DFT results

GW (G0W0@HSE06) run on CsScS2 (space group C2/c, monoclinic) finished: calculated minimum direct energy gap = 5.071 eV
r²SCAN shifted to the HSE06 gap run on SrMgNiH4 (space group P2_13, cubic) finished: direct absorption edge (α = 10 μm⁻¹) = 3.06 eV, α_direct at λ = 589 nm = 0.00 per μm, theoretical maximum power conversion efficiency of a 0.5 μm thick solar cell from direct absorption = 5.2 %
r²SCAN + spin-orbit coupling run on SrSc2S4 (space group Pnma, orthorhombic), holes finished: thermoelectric power (TEP) at 900 K with doping of 1e+18 per cubic centimetre = 670 μV/K, thermoelectric power (TEP) at 900 K with doping of 1e+19 per cubic centimetre = 472 μV/K, thermoelectric power (TEP) at 900 K with doping of 1e+20 per cubic centimetre = 281 μV/K, thermoelectric power (TEP) at 900 K with doping of 1e+21 per cubic centimetre = 126 μV/K
HSE run on LaAgIn5 (space group P4/mmm, tetragonal) finished: incompressibility = 53 GPa